First-principles data

trigonal BaPb2Te3 in P-3m1 by rVV10+SOC => lowest zone-centre optic mode frequency (negative when imaginary) 25.45 cm^-1